Calculations on Hf<sub>5</sub>Fe<sub>4</sub>Zn (P4/mmm) with DFT-r2SCAN yield a modulus of rigidity (G) of 70.9 GPa, a Young's modulus (Y) of 182 GPa, a Poisson coefficient of 0.28, a theoretical density of 12.3 g/cm³, a bulk modulus of elasticity of 141 GPa and an A^U of 0.07.
With r2SCAN+U, we obtain for LiMgMnMoO<sub>4</sub> (I-4m2) a modulus of rigidity (G) of 91 GPa and a Young's modulus (Y) of 228 GPa.
With DFT-r2SCAN, we obtain for Fe<sub>3</sub>Co<sub>2</sub>Pt<sub>3</sub> (Immm) a modulus of rigidity (G) of 67.0 GPa, a Young's modulus (Y) of 182 GPa, a Poisson coefficient of 0.36, a theoretical density of 13.8 g/cm³, a bulk modulus of elasticity of 210 GPa and an A^U of 1.6.
Calculations on Y<sub>3</sub>InN (Pm-3m) with DFT-r2SCAN yield a modulus of rigidity (G) of 70 GPa and a Young's modulus (Y) of 167 GPa.
With DFT-r2SCAN, we obtain for Mg<sub>3</sub>Pd<sub>2</sub>Ga<sub>9</sub> (Immm) a modulus of rigidity (G) of 33.9 GPa, a Young's modulus (Y) of 89.6 GPa, a Poisson coefficient of 0.32, a theoretical density of 6.36 g/cm³, a bulk modulus of elasticity of 82.8 GPa and an A^U of 0.33.
With DFT-r2SCAN, we obtain for Sc<sub>5</sub>ZrAl<sub>6</sub> (Immm) a modulus of rigidity (G) of 39.0 GPa, a Young's modulus (Y) of 102 GPa, a Poisson coefficient of 0.30, a theoretical density of 3.46 g/cm³, a bulk modulus of elasticity of 86.0 GPa and an A^U of 10.
Calculations on La<sub>5</sub>Au<sub>2</sub>N<sub>2</sub> (Ima2) with r2SCAN+rVV10 yield a modulus of rigidity (G) of 20.5 GPa, a Young's modulus (Y) of 56.2 GPa, a Poisson coefficient of 0.37, a theoretical density of 7.76 g/cm³, a bulk modulus of elasticity of 70.8 GPa and an A^U of 0.18.
With DFT-r2SCAN, we obtain for CuMnS<sub>4</sub> (P2<sub>1</sub>/c) a modulus of rigidity (G) of 39.2 GPa, a Young's modulus (Y) of 100 GPa, a Poisson coefficient of 0.28, a theoretical density of 3.98 g/cm³, a bulk modulus of elasticity of 74.9 GPa and an A^U of 0.15.
With r2SCAN+rVV10, we obtain for La<sub>2</sub>IrS (R-3m) a modulus of rigidity (G) of 36.1 GPa, a Young's modulus (Y) of 94.5 GPa, a Poisson coefficient of 0.31, a theoretical density of 7.98 g/cm³, a bulk modulus of elasticity of 81.8 GPa and an A^U of 0.54.
Calculations on SrAg2SnSeS3 (P1) with r2SCAN+rVV10 yield a modulus of rigidity (G) of 15.6 GPa, a Young's modulus (Y) of 41.8 GPa, a Poisson coefficient of 0.34, a theoretical density of 5.12 g/cm³, a bulk modulus of elasticity of 41.4 GPa and an A^U of 0.59.
With DFT-r2SCAN, we obtain for Co<sub>2</sub>GeSi (P2<sub>1</sub>) a modulus of rigidity (G) of 106 GPa, a Young's modulus (Y) of 273 GPa, a Poisson coefficient of 0.28, a theoretical density of 8.06 g/cm³, a bulk modulus of elasticity of 209 GPa and an A^U of 0.04.
Calculations on YMn2B2 (I4/mmm) with DFT-r2SCAN yield a modulus of rigidity (G) of 107 GPa and a Young's modulus (Y) of 248 GPa.
With DFT-r2SCAN, we obtain for La<sub>6</sub>RhO<sub>12</sub> (R-3) a modulus of rigidity (G) of 51.1 GPa, a Young's modulus (Y) of 135 GPa, a Poisson coefficient of 0.32, a theoretical density of 6.18 g/cm³, a bulk modulus of elasticity of 127 GPa and an A^U of 0.04.
With r2SCAN+U, we obtain for CoGaTeO<sub>6</sub> (P4<sub>2</sub>nm) a modulus of rigidity (G) of 125 GPa, a Young's modulus (Y) of 317 GPa, a Poisson coefficient of 0.27, a theoretical density of 6.52 g/cm³, a bulk modulus of elasticity of 225 GPa and an A^U of 1.4.
With DFT-r2SCAN, we obtain for LaRuGa<sub>2</sub> (Pnma) a modulus of rigidity (G) of 40.8 GPa, a Young's modulus (Y) of 108 GPa, a Poisson coefficient of 0.33, a theoretical density of 7.92 g/cm³, a bulk modulus of elasticity of 103 GPa and an A^U of 0.93.
Calculations on SrZrN<sub>2</sub> (R-3m) with DFT-r2SCAN yield a modulus of rigidity (G) of 117 GPa and a Young's modulus (Y) of 283 GPa.
Calculations on Ti3Au2C2 (P-3m1) with DFT-r2SCAN yield a modulus of rigidity (G) of 69 GPa and a Young's modulus (Y) of 181 GPa.
With DFT-r2SCAN, we obtain for BeSiN<sub>2</sub> (R-3m) a modulus of rigidity (G) of 185 GPa and a Young's modulus (Y) of 458 GPa.
Calculations on Fe<sub>2</sub>As<sub>3</sub>S (Pm) with DFT-r2SCAN yield a modulus of rigidity (G) of 102 GPa, a Young's modulus (Y) of 238 GPa, a Poisson coefficient of 0.17, a theoretical density of 6.81 g/cm³, a bulk modulus of elasticity of 111 GPa and an A^U of 1.4.
With DFT-r2SCAN, we obtain for Cu<sub>2</sub>HgSnSe<sub>2</sub>S<sub>2</sub> (Fmm2) a modulus of rigidity (G) of 22.5 GPa, a Young's modulus (Y) of 60.6 GPa, a Poisson coefficient of 0.34, a theoretical density of 6.05 g/cm³, a bulk modulus of elasticity of 64.7 GPa and an A^U of 0.88.
Calculations on ZrNbIr<sub>6</sub> (P4/mmm) with DFT-r2SCAN yield a modulus of rigidity (G) of 195 GPa, a Young's modulus (Y) of 485 GPa, a Poisson coefficient of 0.24, a theoretical density of 18.3 g/cm³, a bulk modulus of elasticity of 313 GPa and an A^U of 0.34.
With DFT-r2SCAN, we obtain for Y<sub>3</sub>MgAg<sub>2</sub> (P4/mmm) a modulus of rigidity (G) of 25.0 GPa, a Young's modulus (Y) of 65.4 GPa, a Poisson coefficient of 0.31, a theoretical density of 5.58 g/cm³, a bulk modulus of elasticity of 55.6 GPa and an A^U of 1.2.
Calculations on TiTaW<sub>2</sub> (F-43m) with DFT-r2SCAN yield a modulus of rigidity (G) of 78.7 GPa, a Young's modulus (Y) of 212 GPa, a Poisson coefficient of 0.35, a theoretical density of 15.1 g/cm³, a bulk modulus of elasticity of 231 GPa and an A^U of 0.00.
Calculations on MnIr5 (P2/m) with DFT-r2SCAN yield a modulus of rigidity (G) of 195 GPa and a Young's modulus (Y) of 484 GPa.